Calculated properties

B5 Ba1 Be1 (P4mm)
functional: r2SCAN meta-GGA
net magnetic moment: 0.00 μB per atom

Cu1 Fe1 Ni1 (Imm2)
functional: r²SCAN + spin-orbit coupling
orbital moments (spins along b, Ni): 0.040 μB
orbital moments (spins along b, Cu): 0.005 μB
orbital moments (spins along c, Ni): 0.039 μB
orbital moments (spins along c, Cu): 0.005 μB

ScHfAu4Si2 (Amm2)
functional: r2SCAN meta-GGA
density of states within about 0.2 eV of the Fermi level: 0.266 states/eV per atom
shear modulus (Hill average): 45.47 GPa
Young's modulus (Hill average): 123.8 GPa
Poisson's ratio (Hill average): 0.361
longitudinal speed of sound in a polycrystal: 4.061 km/s
transverse speed of sound in a polycrystal: 1.891 km/s

Ge1 O3 Sr1 (C2/c)
functional: r2SCAN meta-GGA
elastic constant (C44): 46.5 GPa
elastic constant (C55): 34.0 GPa
elastic constant (C66): 43.8 GPa
elastic constant (C15): 8.4 GPa
elastic constant (C25): -5.9 GPa
elastic constant (C35): 30.1 GPa

Co1 Ir4 V5 (P4/mmm)
functional: r2SCAN meta-GGA
volume: 13.4 Å³ per atom

Ca1 Hf15 O31 (P1)
functional: r2SCAN meta-GGA
formation energy: -3.74 eV per atom

Mo1 Nb1 Se5 (P2$_{1}$/m)
functional: r²SCAN+rVV10
layer spacing in the crystal: 8.66 Å
shortest contact between layers: 3.48 Å

ErHg3 (P63/mmc), (10-10) surface, ending in 2 Hg over ErHg
functional: r2SCAN meta-GGA
tensile surface stress averaged over directions: 1.3 N/m

F1 Tl1 (P4/nmm)
functional: r²SCAN+rVV10
exfoliation energy: 20.6 meV/Å²
exfoliation energy: 68 meV/atom
layer ionisation energy: 6.11 eV

Sr2Cu2O5 (Pbam), -2.4% uniaxial strain along [100]
functional: PBEsol+DMFT
largest lasting moment of a d shell in the paramagnet: 0.055 μB
largest instantaneous moment of a d shell: 0.862 μB
mass enhancement of the quasiparticles: 1.157

Hf5O2N5 (C2/m)
functional: r2SCAN meta-GGA
shear modulus: 144 GPa
Young's modulus: 364 GPa
Poisson ratio: 0.26
density: 11.9 g/cm³
hydrostatic bulk modulus: 253 GPa
universal anisotropy index: 0.65

Ti2TaO3 (P-6)
functional: r2SCAN meta-GGA
volume: 10.8 Å³ per atom

La8Ga7VO24 (P-1)
functional: HSE06 hybrid DFT
volume: 11.8 Å³ per atom

Nb1 Ta2 W1 (P4/mmm)
functional: r2SCAN meta-GGA
remark: metallic, and in good metals electrons carry most of the heat
bulk over shear modulus: 3.70
longitudinal sound speed: 4.44 km/s
transverse sound speed: 1.98 km/s
mean sound speed: 2.24 km/s
Debye temperature: 257 K
minimum lattice thermal conductivity: 0.70 W/(m K)

In1 Y2 Zr1 (P4/mmm)
functional: r2SCAN meta-GGA
plasma frequency: 2.25 eV
rms Fermi velocity: 2.89 ×10⁵ m/s
resistivity times mean free path: 31.3 ×10⁻¹⁶ Ω m²
lowest plasma frequency: 1.97 eV
highest plasma frequency: 2.72 eV
resistivity times mean free path along best axis: 22.8 ×10⁻¹⁶ Ω m²

F9 O3 V4 (P1)
functional: r²SCAN+U shifted to the HSE06 gap
refractive index at 589 nm (at 48° from a): 1.71
refractive index at 589 nm (at 42° from a): 1.97
refractive index at 589 nm (at 35° from c): 2.38

Ge3 La2 O2 Sc4 (I4/mmm)
functional: r2SCAN meta-GGA
mean Bader basin volume (La): 25.2 Å³
mean Bader basin volume (Sc): 11.1 Å³
mean Bader basin volume (Ge): 33.3 Å³
mean Bader basin volume (O): 13.6 Å³

Dy5Ni2Sb (I4/mcm)
functional: r2SCAN meta-GGA
electron phonon coupling lambda: 0.72
three lowest branches share of lambda: 35 %
superconducting temperature without 4f moments: 1.8 K
superconducting temperature anisotropic without 4f moments: 2.0 K
superconducting temperature by McMillan's formula without 4f moments: 2.1 K
superconducting temperature by Allen and Dynes formula without 4f moments: 2.2 K

Cu(001) on TeO2(101) (paratellurite structure)
functional: r²SCAN+rVV10
spacing: 1.89 Å

O3 Si1 Zn1 (R3c)
functional: r2SCAN meta-GGA
static dielectric constant: 23.9

Cu1 In1 S1 Se1 (Pmm2), superlattice period 1 + 1
functional: r2SCAN meta-GGA
remark: doubtful: the gap is so narrow that the bands may be inverted
mean electron effective mass: 0.07 electron masses

Tl(0001) bonded to ZrO$_{2}$(101) (tetragonal zirconia structure)
functional: r²SCAN+rVV10 with HSE06 band edges
electron barrier: 1.11 eV

gamma-Ti$_{3}$O$_{5}$, boron on the oxygen site (site 1 of 3), sublattice concentration 1/20
functional: DFT (PBEsol)
substitution energy: 6.50 eV

Cu1 Sc2 Sn6 (Cmmm)
functional: r2SCAN meta-GGA
reflectance (450 nm): 65 %
reflectance (550 nm): 67 %
reflectance (633 nm): 67 %
reflectance (650 nm): 67 %

Au1 Ba1 Mg1 Sn2 (I$\bar{4}$m2)
functional: r2SCAN meta-GGA
states at the Fermi level per eV per atom of its element (Ba 5d): 0.28
states at the Fermi level per eV per atom of its element (Au 5d): 0.079
states at the Fermi level per eV per atom of its element (Sn 5s): 0.023
states at the Fermi level per eV per atom of its element (Sn 5p): 0.37

Ni4 Sn2 Y1 (I4/mcm)
functional: r2SCAN meta-GGA
formation energy: -0.39 eV per atom

Ga1 In1 S2 Se1 (Cmc2$_{1}$)
functional: r²SCAN+rVV10
bulk over shear modulus: 1.80
longitudinal sound speed: 3.78 km/s
transverse sound speed: 2.14 km/s
mean sound speed: 2.38 km/s
Debye temperature: 248 K
minimum lattice thermal conductivity: 0.55 W/(m K)

Ca1 Mg3 Zn3 (P6$_{3}$/m)
functional: r2SCAN meta-GGA
elastic constant (C11): 45.6 GPa
elastic constant (C12): 30.2 GPa
elastic constant (C13): 37.6 GPa
elastic constant (C33): 99.1 GPa
elastic constant (C44): 27.6 GPa

Mn2 Ni1 Te4 (C2/m)
functional: r2SCAN meta-GGA
site moments (Ni): -0.98 μB
site moments (Mn): 3.99 μB

Si1 Ta2 (P$\bar{3}$m1), (10$\bar{1}$0) in-plane biaxial strain of -1%
functional: DFT (PBEsol)
lowest optical phonon at the zone centre (negative if imaginary): 118.2 cm⁻¹

Mg1 O13 Te6 (R$\bar{3}$)
functional: diffusion Monte Carlo on cohesion (with LDA's fixed nodes)
cohesive energy by diffusion Monte Carlo: 3.67 eV per atom

Co1 Li2 Ni1 O4 (P$\bar{1}$)
functional: r²SCAN+U
bulk modulus: 147 GPa